CrNb5O6 (P4/mmm), double counting: following, bands: pbesol, kelvin: 600
functional: PBEsol+DMFT at 600 K, paramagnetic
charge gap of the paramagnetic DMFT solution: 0.0 eV
long-lived local magnetic moment (DMFT): 2.93 μB
DMFT local moment μ_loc (instantaneous): 3.29 μB

NiPtCuAl (Pmmm, orthorhombic), at the lattice parameters of AgPtCuAl
functional: DFT (r2SCAN)
frequency of the lowest Γ-point optical mode (negative values denote imaginary frequencies): 88.89 1/cm